| compound | space group | theory | result |
|---|---|---|---|
| SnSb$_2$S$_2$Te$_2$ | R3m, #160 | rVV10 | cell volume (hexagonal axes, 21 atoms) 619.8 Å³; volume per atom 29.51 Å³ |
| Bi$_2$Sn$_2$Mg | Cmc2$_1$, #36 | vdW-DF3-opt2 | cell volume 587.9 Å³; number of formula units Z 4; volume per atom 29.39 Å³ |
| CdSnSeTe | Pmm2 | LDA | cell volume (Z = 1) 107.0 Å³ |
| K3TaTe4 | Cmc21 | r2SCAN+rVV10 | cell volume 1225 Å³; number of atoms in the cell 32; volume per atom 38.27 Å³ |
| hexagonal CrSi$_2$ | - | PBE | cell volume 106.9 Å³; number of formula units Z 3 |
| CdGa2Se4 | P-42m | PET-OMat-S (machine-learned potential) | cell volume 188.9 Å³; number of atoms in the cell 7; volume per atom 26.98 Å³ |
| CoBO$_3$ | C2/c, #15 | r²SCAN | cell volume (40 atoms) 297.2 Å³ |
| defect chalcopyrite Ga$_2$CdS$_4$ | - | PBEsol | cell volume (14 atoms) 312.9 Å³; volume per atom 22.35 Å³ |